Simulation summary

## PtMg2 [Fm-3m]
DFT-HSE06 results
volume of the conventional unit cell (Z = 4): 243.4 Å³
volume per atom: 20.29 Å³

## InGaAl5N7 [R3m]
DFT-HSE06 results
unit-cell volume (hexagonal axes, 42 atoms): 470.8 Å³

## Sr2H2(BH4)I [Pmm2]
DFT-r2SCAN results
volume of the unit cell (10 atoms): 150.2 Å³
volume per atom: 15.02 Å³

## TmNi4In [F-43m]
DFT-r2SCAN results
conventional cell volume (Z = 4): 333.4 Å³

## TaNi3AlGa [Pmm2]
DFT-PBEsol results
volume of the conventional unit cell (Z = 1): 74.67 Å³
volume per atom: 12.45 Å³

## KHfO3 [C2/m]
rev-vdW-DF2 results
conventional cell volume: 282.7 Å³
number of atoms in the cell: 20
volume per atom: 14.14 Å³

## LuIr3Ge2 [P6/mmm]
DFT-PBE results
cell volume: 103.3 Å³
number of formula units Z: 1

## β-CsCl
PBE+D3(BJ) results
unit cell volume: 334.3 Å³
number of formula units Z: 4

## Sr2ZrTiO6 [Pmm2]
DFT-PBEsol results
conventional cell volume: 131.5 Å³
number of formula units Z: 1
volume per atom: 13.15 Å³

## GaIn2N2As [P3m1]
DFT (LDA) results
unit cell volume: 102.6 Å³
number of formula units Z: 1
volume per atom: 17.10 Å³

## La3Y2NbN6 [C2/m]
DFT-r2SCAN results
cell volume V (Z = 2): 367.0 Å³

## RhCo3Ni2Al6 [I4/mmm]
DFT-HSE06 results
remark: doubtful
conventional cell volume (Z = 2): 292.8 Å³

## Ca2RhCuGa [Imm2]
MACE-MPA-0 (machine-learned potential) results
unit-cell volume: 210.2 Å³
number of formula units Z: 2

## RhNiP [P4/nmm]
BEEF-vdW results
cell volume V: 73.19 Å³
number of formula units Z: 2
volume per atom: 12.20 Å³

## Ti3TaAl2C2 [P-3m1]
PET-MAD-S 1.6 (machine-learned potential) results
unit-cell volume: 223.9 Å³
number of formula units Z: 2

## AgCdIrH6 [F-43m]
N12 results
unit cell volume: 319.4 Å³
number of atoms in the cell: 36
volume per atom: 8.873 Å³

## Sn6SSe2Te3 [C2/m]
PET-OMAD-S (machine-learned potential) results
unit cell volume (24 atoms): 674.1 Å³

## TlF [Fm-3m]
DFT-PBEsol results
unit cell volume (8 atoms): 168.0 Å³
volume per atom: 21.00 Å³

## VAs [Cmcm]
DFT-r2SCAN results
unit cell volume: 130.9 Å³
number of atoms in the cell: 8

## TaPtGe [P4/nmm]
MACE-MPA-0 (machine-learned potential) results
unit cell volume (Z = 2): 102.9 Å³

## chalcopyrite CuGaTe2
DFT-r2SCAN results
cell volume V (Z = 4): 437.3 Å³

## CuHg2BS4 [Pmn2_1]
DFT-r2SCAN results
cell volume V (Z = 2): 309.3 Å³
volume per atom: 19.33 Å³

## GaAlN2 [P3m1]
PET-OMAD-S (machine-learned potential) results
unit-cell volume: 43.72 Å³
number of formula units Z: 1
volume per atom: 10.93 Å³

## VNi3Se4 [P-42m]
DFT-PBEsol results
cell volume V: 145.9 Å³
number of atoms in the cell: 8